Ag$_{2}$CdGeTe$_{3}$Se (Cm), vacant tellurium site, 4b site (0.12, 0.23, 0.73), under growth conditions most favorable to the defect by r2SCAN+rVV10 with HSE06 band edges (remark: further charges may be stable) -> defect formation energy E^f for a mid-gap Fermi level 1.60 eV